Calculated properties

formula & space group & case & method & remark & result & measured \\
\hline
a-Hf$_{20.7}$Al$_{6.5}$Zr$_{5.5}$Ti$_{1.7}$O$_{65.6}$ & - & - & r2SCAN+rVV10 & a learned potential made the glass & density 7.53 g/cm³ & - \\
Sc$_{6}$S$_{5}$ & #12 & - & r²SCAN & - & density 3.48 g/cm³; energy above competing phases 4 meV/atom; cohesive energy 5.47 eV/atom; states at Fermi level 0.44 per eV per atom & - \\
WBSe & #166 & - & r2SCAN+rVV10 & - & density 10.56 g/cm³; energy above competing phases 168 meV/atom; cohesive energy 6.12 eV/atom; states at Fermi level 0.29 per eV per atom & - \\
Al$_{5}$Cu$_{2}$Fe amorphous alloy & - & - & r²SCAN & a learned potential made the glass; some cells are partly ordered & density 4.72 g/cm³ & - \\
CrMnSi$_{4}$ & #22 & - & r²SCAN & - & density 5.25 g/cm³; energy above competing phases 121 meV/atom; cohesive energy 4.36 eV/atom; states at Fermi level 0.12 per eV per atom & - \\
Y$_{5}$MgTe$_{4}$ & #87 & - & r2SCAN+rVV10 & - & density 5.56 g/cm³; energy above competing phases 83 meV/atom; cohesive energy 4.54 eV/atom; states at Fermi level 0.36 per eV per atom & - \\
Mn2CoPo & P4/nmm & - & r²SCAN & - & density 7.61 g/cm³; cohesive energy 3.47 eV/atom; states at Fermi level 0.39 per eV per atom & - \\
Tl$_{4}$HClBr$_{2}$ & #10 & - & GGA-PBEsol & - & density 7.047 g/cm³; mean distance to the nearest neighbour 2.886 Å; lattice constant a 7.488 Å; lattice constant b 4.558 Å; lattice constant c 7.562 Å; β of the conventional cell 112.2 ° & - \\
HfSeS & P-3m1 & 2 + 2 superlattice & r2SCAN+D3(BJ) & - & density 6.783 g/cm³; mean distance to the nearest neighbour 2.577 Å; lattice constant a 3.683 Å; lattice constant c 12.07 Å; mean distance from S to its 3 nearest neighbours 2.535 Å; mean distance from Se to its 3 nearest neighbours 2.661 Å & HfSeS (CdI2 type, P-3m1): a = 3.694 Å \\
Fe$_{3}$Al$_{2}$Ge & #194 & - & r²SCAN & - & density 6.22 g/cm³; energy above competing phases 52 meV/atom; cohesive energy 4.32 eV/atom; states at Fermi level 0.33 per eV per atom & - \\
Ni8Be8H & P4/mmm & - & r²SCAN & - & density 6.34 g/cm³; cohesive energy 4.50 eV/atom; states at Fermi level 0.295 per eV per atom & - \\
MgCu$_{2}$ & #194 & - & r²SCAN & - & density 5.97 g/cm³; energy above competing phases -56 meV/atom; cohesive energy 3.29 eV/atom; states at Fermi level 0.36 per eV per atom & MgCu2 (Fd-3m): density 5.76 g/cm³ (single crystal, 298 K) \\
Zr$_{7}$Hg & #225 & - & r²SCAN & - & density 7.68 g/cm³; energy above competing phases 133 meV/atom; cohesive energy 5.00 eV/atom; states at Fermi level 1.76 per eV per atom & - \\
a-Al$_{25}$Si$_{14.7}$O$_{47}$N$_{13.3}$ & - & - & r2SCAN+rVV10 & a learned potential made the glass & density 2.855 g/cm³; Young's modulus 140.756 GPa; mean coordination of the cations 4.224; mean bond length 1.768 Å; formation energy -2.642 eV/atom & - \\
Cd3Zn3Se2Te4 & Pm & - & r²SCAN & - & density 5.611 g/cm³; mean distance to the nearest neighbour 2.609 Å; lattice constant a 7.620 Å; lattice constant b 4.363 Å; lattice constant c 10.70 Å; β of the conventional cell 90.22 ° & - \\
MgTi$_{3}$N & #221 & - & r²SCAN & - & density 4.127 g/cm³; mean distance to the nearest neighbour 2.265 Å; lattice constant a 4.183 Å; mean distance from the Ti site to its 2 nearest neighbours 2.092 Å & - \\
CoSnGe & #4 & - & r²SCAN & - & density 6.73 g/cm³; energy above competing phases 68 meV/atom; cohesive energy 3.96 eV/atom; states at Fermi level 0.09 per eV per atom & - \\
a-Si$_{27.6}$Sc$_{6.9}$O$_{65.5}$ & - & - & a learned potential & - & density 2.392 g/cm³; number density 67.540 atoms/nm³; mean coordination of the cations 4.233 & - \\
LaIrO3 & Pnma & - & r2SCAN+rVV10 & - & density 9.98 g/cm³; energy above competing phases 55 meV/atom; cohesive energy 6.33 eV/atom & - \\
a-GeSbTeS (atomic ratio Ge:Sb:Te:S = 38:30:6:26) & - & - & r2SCAN+rVV10 & a learned potential made the glass & density 4.936 g/cm³; Young's modulus 37.390 GPa; mean coordination 3.107; mean bond length 2.574 Å; formation energy -0.009 eV/atom & - \\
ZnZrTe$_{3}$ & #12 & - & r2SCAN+rVV10 & - & density 5.85 g/cm³; energy above competing phases 116 meV/atom; cohesive energy 3.77 eV/atom; states at Fermi level 0.04 per eV per atom & - \\
Co4TiMg & No. 216 & - & r²SCAN & - & density 6.68 g/cm³ & - \\
Pb$_{4}$ZnSe$_{3}$Te$_{2}$ & #166 & - & HSE & - & density 7.931 g/cm³; mean distance to the nearest neighbour 3.029 Å; lattice constant a 4.335 Å; lattice constant c 53.51 Å; mean distance from the Zn site to its 6 nearest neighbours 2.833 Å & - \\
La2CoNiCu2Si4 & P4mm & 1 + 1 superlattice & r²SCAN & - & density 6.406 g/cm³; mean distance to the nearest neighbour 2.524 Å; lattice constant a 4.118 Å; lattice constant c 9.707 Å; mean distance from Ni to its 5 nearest neighbours 2.372 Å; mean distance from Co to its 5 nearest neighbours 2.339 Å & - \\
SmCoGa$_{4}$ & #63 & - & r²SCAN & - & density 7.89 g/cm³; energy above competing phases 12 meV/atom; states at Fermi level 0.32 per eV per atom & - \\
HfSi$_{6}$ & #63 & - & r²SCAN & - & density 4.29 g/cm³; energy above competing phases 163 meV/atom; cohesive energy 4.99 eV/atom; states at Fermi level 0.29 per eV per atom & - \\
InAlS2 & I-42d & - & HSE & - & density 3.416 g/cm³; mean distance to the nearest neighbour 2.482 Å; lattice constant a 6.874 Å; lattice constant c 8.474 Å; mean distance from the S site to its 2 nearest neighbours 2.258 Å & - \\
tetrafluoromethane & #15 & - & r2SCAN+D3(BJ) & - & density 2.312 g/cm³; mean distance to the nearest neighbour 1.324 Å; β of the conventional cell 119.6 ° & - \\
Pd$_{5}$Ga$_{2}$ & #62 & - & r²SCAN & - & density 10.86 g/cm³; energy above competing phases 1 meV/atom; cohesive energy 4.31 eV/atom; states at Fermi level 0.25 per eV per atom & - \\
CdAs$_{2}$S$_{4}$ & #166 & - & HSE06+D3 & - & density 4.560 g/cm³; mean distance to the nearest neighbour 2.557 Å; lattice constant a 3.680 Å; lattice constant c 36.37 Å; mean distance from the As site to its 6 nearest neighbours 2.581 Å & - \\
Cd$_{7}$S$_{5}$Se$_{2}$ & #12 & - & r²SCAN & - & density 6.224 g/cm³; mean distance to the nearest neighbour 2.709 Å; lattice constant a 17.01 Å; lattice constant b 3.907 Å; lattice constant c 9.570 Å; β of the conventional cell 112.0 ° & - \\
SrMoSiO$_{6}$ & #1 & - & r²SCAN & - & density 4.03 g/cm³; energy above competing phases 50 meV/atom; cohesive energy 6.04 eV/atom & - \\